Calculated properties

| formula | symmetry | functional | lightness in the CIE L*a*b* color space | CIELAB a* | b* coordinate in CIELAB colour space | chroma C* |
|---|---|---|---|---|---|---|
| Mo5Pt4 | I4/mmm, No. 139 | r2SCAN | 84 | 2 | 1 | 2 |
| SrRhPdBi2 | P2_1/m, No. 11 | r2SCAN+rVV10 | 73 | 2 | 14 | 15 |
| Nb2IrGa | Pmmm | r2SCAN | 77 | 0.00 | -2 | 2 |
| VRu4Ga3 | I4/mmm, No. 139 | r2SCAN | 80 | 0.00 | 0.00 | 0.00 |
| Ba2Ni9B6 | R-3c, No. 167 | r2SCAN | 75 | 0.00 | 4 | 4 |
| CuAl2-type Ta2Ni | - | r2SCAN | 81 | -1 | 7 | 7 |
| CaPdSi | Pnma, No. 62 | r2SCAN | 71 | 16 | 5 | 17 |
| BaBi5 | Cmmm, No. 65 | r2SCAN+rVV10 | 86 | 0.00 | -1 | 1 |
| BaPd2Au | R-3m | r2SCAN | 77 | 1 | 1 | 2 |
| ThTe2Cl2 | C2/m, No. 12 | r2SCAN+rVV10 | 66 | 0.00 | 9 | 9 |
| Ba4Mg3Ag | P4/mmm, No. 123 | r2SCAN | 75 | -6 | -4 | 7 |
| TiPd2Au2 | P2_1/m, No. 11 | r2SCAN | 80 | 0.00 | -7 | 7 |
| Hf2PdPt3 | Pmc2_1, No. 26 | r2SCAN | 76 | 3 | 7 | 7 |
| V2CrRu | P4/mmm, No. 123 | r2SCAN | 83 | -2 | 1 | 2 |
| Hf3ZrNi2 | Fmm2, No. 42 | r2SCAN | 82 | 0.00 | 6 | 6 |
| fluorite-type cobalt disilicide | Fm-3m, No. 225 | r2SCAN | 57 | 3 | -13 | 13 |